## FrTiPo2 in C2/c
r2SCAN+rVV10 results
volume of the conventional unit cell (16 atoms): 703.4 Å³

## ZrSnO3 in P4mm
PBE results
volume of the conventional unit cell: 73.84 Å³
number of atoms in the cell: 5